crystal	symmetry	theory	remark	result
Zn2Mo3O8	P63mc, no. 186	r2SCAN	signs depend on the cell's orientation	second-harmonic coefficient (d31) -11.3 pm/V; second-harmonic coefficient (d33) 2.44 pm/V
Sr2Ga7Ge	P-4m2, no. 115	r2SCAN	-	reflectance (450 nm) 60 %; reflectance (550 nm) 57 %; reflectance (633 nm) 58 %; reflectance (650 nm) 58 %
InGaSe3	P61, no. 169	r²SCAN+rVV10	-	density 5.26 g/cm³; energy above competing phases -10 meV/atom; cohesive energy 3.44 eV/atom
HfFeB4	Cmmm, no. 65	r2SCAN	-	computed band gap 0.0 eV